Calculated properties

## Sc6MnRh5 (space group No. 71)
DFT (r2SCAN) results
logarithmic volume derivative of the magnetic moment: 0.98

## Ti2MnCoIr2Ga2 (space group No. 115)
DFT (r2SCAN) results
logarithmic volume derivative of the magnetic moment: 0.85
B: 183 GPa

## V8Ga3 (space group No. 12)
DFT (r2SCAN) results
logarithmic volume derivative of the magnetic moment: 7.64
B: 142 GPa

## Co3IrAl4 (space group No. 123)
DFT (r2SCAN) results
logarithmic volume derivative of the magnetic moment: 2.88
B: 199 GPa

## RhPd2 (space group I4/mmm)
DFT (r2SCAN) results
logarithmic volume derivative of the magnetic moment: 1.00
B: 198 GPa

## Mn3Co4Ge (space group No. 139)
DFT (r2SCAN) results
logarithmic volume derivative of the magnetic moment: 0.31
B: 206 GPa

## MgTiAu4 (space group P4/mmm)
DFT (r2SCAN) results
logarithmic volume derivative of the magnetic moment: 4.28
B: 129 GPa

## Y3Au2Si3 (space group Cmcm)
DFT (r2SCAN) results
logarithmic volume derivative of the magnetic moment: 0.44
B: 102 GPa

## VPd5 (space group No. 65)
DFT (r2SCAN) results
logarithmic volume derivative of the magnetic moment: 1.56
B: 182 GPa

## Mn2Ni4Zn3 (space group No. 164)
DFT (r2SCAN) results
logarithmic volume derivative of the magnetic moment: 0.49
B: 151 GPa

## Ta5Mn4P4 (space group No. 87)
DFT (r2SCAN) results
logarithmic volume derivative of the magnetic moment: 3.03
B: 205 GPa

## MnPtCu2 (space group No. 139)
DFT (r2SCAN) results
logarithmic volume derivative of the magnetic moment: 0.28
B: 166 GPa

## SrMnSi (space group P4/nmm)
DFT (r2SCAN) results
logarithmic volume derivative of the magnetic moment: 0.27
B: 46.1 GPa

## CaFe5As3 (space group No. 11)
DFT (r2SCAN) results
logarithmic volume derivative of the magnetic moment: 0.64
B: 103 GPa

## CaLa2Y (space group No. 166)
DFT (r2SCAN) results
logarithmic volume derivative of the magnetic moment: 2.91
B: 23.6 GPa

## Zr2VTe4 (space group C2/m)
r2SCAN+rVV10 results
logarithmic volume derivative of the magnetic moment: 1.57
B: 57.3 GPa

## MgFe2Rh4Al (space group P4/mmm)
DFT (r2SCAN) results
logarithmic volume derivative of the magnetic moment: 0.26
B: 195 GPa

## ScMo3Fe8 (space group P3m1)
DFT (r2SCAN) results
logarithmic volume derivative of the magnetic moment: 1.04
B: 172 GPa

## La2CoCu3 (space group No. 25)
DFT (r2SCAN) results
logarithmic volume derivative of the magnetic moment: 1.22
B: 68.7 GPa

## Fe4Co (space group No. 87)
DFT (r2SCAN) results
logarithmic volume derivative of the magnetic moment: 0.53
B: 183 GPa

## CaZnF5 (space group No. 15)
DFT (r2SCAN) results
logarithmic volume derivative of the magnetic moment: 0.06
B: 74.4 GPa

## InTi5Se2S6 (space group No. 12)
DFT (r2SCAN) results
logarithmic volume derivative of the magnetic moment: 3.60
B: 62.7 GPa

## MnFeAl4 (space group P4/mmm)
DFT (r2SCAN) results
logarithmic volume derivative of the magnetic moment: 2.40
B: 114 GPa

## Y6PdS4 (space group Cmcm)
DFT (r2SCAN) results
logarithmic volume derivative of the magnetic moment: 0.47
B: 85.3 GPa